DFT results

Within hybrid DFT (HSE06), a Cl substitutional on O next to an O monovacancy in alpha-Al2O3 (R-3c) (remark: the host may rearrange around Cl_O–v_O(-2); a lower state of Cl_O–v_O(-2) may be missing; the host may rearrange around Cl_O(-1)) is found to have a binding energy Eb (Fermi level at the conduction band minimum, positive = bound) of 1.87 eV.
Within PBE0, an Al substitutional on Y next to an Al substitutional on Y in cubic O3Y2 (Ia-3) (remark: the host may rearrange around Al_Y–Al_Y(+2)) is found to have a binding energy Eb (Al_Y^{+} + Al_Y^{+} ⇌ (Al_Y-Al_Y)^{2+}, positive = bound) of 0.67 eV.
Within hybrid DFT (HSE06), a Cl substitutional on O next to interstitial H in β-Ga2O3 (C2/m) is found to have a binding energy Eb (Cl_O^{+} + H_i^{+} ⇌ (Cl_O-H_i)^{2+}, positive = bound) of -0.35 eV and a binding energy Eb (Cl_O^{+} + H_i^{+} + 2 e⁻ ⇌ (Cl_O-H_i)^{0}, positive = bound) of -0.24 eV.
Within PBE0, a C substitutional on O next to a C substitutional on O in monoclinic O2Zr (remark: C_O–C_O(+6) may not be converged; a level of C_O–C_O may be missing) is found to have a binding energy Eb (C_O^{3+} + C_O^{3+} ⇌ (C_O-C_O)^{6+}, positive = bound) of 2.21 eV.
Within DFT (r2SCAN), an As substitutional on Si next to an As substitutional on Si in α-quartz O2Si (P3221) (remark: the host may rearrange around As_Si–As_Si(0)) is found to have a binding energy Eb (As_Si^{-} + As_Si^{+} ⇌ (As_Si-As_Si)^{0}, positive = bound) of 2.01 eV.
Within DFT (r2SCAN), an O substitutional on N next to a S substitutional on N in wurtzite GaN (P63mc) is found to have a binding energy Eb (O_N^{+} + S_N^{+} ⇌ (O_N-S_N)^{2+}, positive = bound) of -0.43 eV.
Within hybrid DFT (HSE06), a Ga substitutional on Hf next to a Ti substitutional on Hf in ordered Hf0.5Zr0.5O2 (Pc) (modeled as an ordered alloy) (remark: the host may rearrange around Ga_Hf–Ti_Hf(+2); the host may rearrange around Ga_Hf(+1); the host may rearrange around Ti_Hf(+2)) is found to have a binding energy Eb (Fermi level at the host's own trapped hole's level, positive = bound) of 0.15 eV.
An Y substitutional on Ca next to a Ca monovacancy in CaF2 (Fm-3m) was studied in hybrid DFT (HSE06) (remark: the host may rearrange around Y_Ca–v_Ca(+1); the host may rearrange around v_Ca(+1); a lower state of v_Ca(+1) may be missing), where its binding energy Eb (Fermi level at the host's own trapped hole's level, positive = bound) equals -0.35 eV.